compound; space group; method; result
TaTiCo6; I4mm; EAM (force field); cell volume (Z = 2) 199.7 Å³
ZrN; #139; DFT (PBE); unit cell volume (4 atoms) 48.55 Å³
ScTa3C4; Pm-3m; r2SCAN meta-GGA; "unit cell volume 90.08 Å³; number of atoms in the cell 8; volume per atom 11.26 Å³"
LaIr; #166; optB88-vdW; "unit cell volume (hexagonal axes) 349.5 Å³; number of formula units Z 6"
Li₁₈ScHf₃Zr₅N₁₇; #1; r2SCAN meta-GGA; unit cell volume (44 atoms) 453.2 Å³
TaRhCo₂; #123; DFT (PBEsol); volume of the conventional unit cell (4 atoms) 50.04 Å³
SrFe4Sb12; Im-3; r2SCAN meta-GGA; "cell volume V 784.7 Å³; number of atoms in the cell 34"
AlVO₄; #216; r2SCAN meta-GGA; "unit cell volume (24 atoms) 502.5 Å³; volume per atom 20.94 Å³"
AcFe₂P₂; #139; r2SCAN meta-GGA; "unit-cell volume (Z = 2) 179.2 Å³; volume per atom 17.92 Å³"
WNiB; #62; r2SCAN meta-GGA; volume of the unit cell (Z = 4) 122.6 Å³
V6CuNi; Pm-3; MACE-MPA-0 (machine-learned potential); unit cell volume (Z = 1) 102.3 Å³
SrCu; Cmcm; r²SCAN+D4; unit cell volume (8 atoms) 223.0 Å³